r²SCAN+SOC predicts that Heusler Co2FeIn in #225 has a local orbital moment on Co for spin quantisation along the a axis of 0.050 μ_B and a local orbital moment on Fe for spin quantisation along the a axis of 0.047 μ_B.

r²SCAN+SOC predicts that Y2Fe3Ir2B4 in #69 has a local orbital moment on Ir for spin quantisation along the a axis of 0.009 μ_B.